First-principles data

- cubic ZnS: DFT (LDA) unit-cell volume (Z = 4) 148.4 Å³
- lead tin sulfide (PbSn4S5) (space group R-3m): DFT (PBEsol) cell volume (hexagonal axes, 30 atoms) 721.8 Å³
- RbY2ThO2N2 (space group R-3m): r²SCAN+rVV10 unit-cell volume (hexagonal axes) 394.3 Å³, number of formula units Z 3
- vanadium oxide (V8O9) (space group Cm): r²SCAN+U volume of the conventional unit cell (Z = 2) 347.8 Å³
- CO2 (space group C222_1): DFT (r2SCAN) unit cell volume (24 atoms) 187.9 Å³
- PbCdSn2Te3Se (space group Pmmm): DFT (LDA) unit cell volume (8 atoms) 229.7 Å³
- SnPtS2Se2 (space group P2/m): rev-vdW-DF2 unit-cell volume (6 atoms) 131.4 Å³
- galenobismutite (PbBi2S4): rVV10 unit cell volume 729.7 Å³, number of formula units Z 4
- Ca-Mg-Nb compound CaMg3Nb5 (space group I4mm): DFT (r2SCAN) volume of the unit cell 384.8 Å³, number of atoms in the cell 18
- LiHfRhGe (space group F-43m): DFT (LDA) volume of the conventional unit cell (Z = 4) 228.5 Å³, volume per atom 14.28 Å³
- lithium nickel fluoride (Li2NiF4) (space group Imma): DFT (r2SCAN) cell volume V (Z = 4) 282.0 Å³, volume per atom 10.07 Å³
- yttrium platinum oxide (Y3PtO) (space group Cmcm): DFT (r2SCAN) unit cell volume (20 atoms) 413.8 Å³
- sodium indium sulfide (NaInS2) (space group Pna2_1): DFT (r2SCAN) cell volume V 431.4 Å³, number of formula units Z 4
- barium mercury oxide (Ba2HgO3) (space group R-3m): hybrid DFT (HSE06) conventional cell volume (hexagonal axes, Z = 3) 408.2 Å³, volume per atom 22.68 Å³
- KHgF3 (space group Pm-3m): DFT (r2SCAN) unit-cell volume 92.25 Å³, number of formula units Z 1
- YAgGa (space group P63/mmc): DFT (r2SCAN) cell volume V (Z = 2) 126.8 Å³, volume per atom 21.13 Å³